Crystal & Symmetry & Method & Result \\
\hline
RuTeCl & No. 2 & rev-vdW-DF2 & conventional cell volume (Z = 2) 132.2 Å³; volume per atom 22.03 Å³ \\
Si$_{5}$C$_{4}$Ge & No. 8 & PET-OMAD-S (machine-learned potential) & conventional cell volume 238.2 Å³; number of atoms in the cell 20; volume per atom 11.91 Å³ \\
CaLaAuGa & F-43m & r2SCAN & conventional cell volume 408.8 Å³; number of formula units Z 4 \\
MgPt$_{3}$B & No. 166 & r2SCAN & conventional cell volume (hexagonal axes, Z = 6) 439.2 Å³; volume per atom 14.64 Å³ \\
MgPd$_{4}$Ag$_{4}$ & No. 139 & BEEF-vdW & conventional cell volume 306.8 Å³; number of formula units Z 2 \\
Nb$_{2}$MnCoSi$_{2}$ & No. 26 & r2SCAN & conventional cell volume (12 atoms) 165.5 Å³ \\
monoclinic InGaAl₂B₂As₆ & #6 & r2SCAN & conventional cell volume (12 atoms) 244.6 Å³ \\
Cs$_{3}$RbCr$_{2}$O$_{5}$ & No. 8 & PBE+U & conventional cell volume 652.1 Å³; number of formula units Z 2; volume per atom 29.64 Å³ \\
SiC & P42/mnm & HSE06 & conventional cell volume (8 atoms) 85.74 Å³; volume per atom 10.72 Å³ \\
NaVMo$_{2}$O$_{8}$ & No. 15 & PBE+U & conventional cell volume (Z = 4) 570.7 Å³; volume per atom 11.89 Å³ \\
CaLa$_{3}$Si$_{8}$ & No. 115 & r2SCAN & conventional cell volume (Z = 1) 259.6 Å³ \\
SnSi2GeO8 & C2 & LDA & conventional cell volume 337.4 Å³; number of atoms in the cell 24; volume per atom 14.06 Å³ \\